Computed values

compound & space group & theory & refractive index in the long-wavelength limit & electronic contribution to the dielectric constant & optical constant n at 589 nm & double refraction at long wavelengths & optical birefringence at 589 nm & constringence \\
\hline
ZnEr2S4 & No. 62 & r2SCAN shifted to the HSE06 gap & 2.32 & 5.39 & 2.43 & 0.012 & 0.016 & 16 \\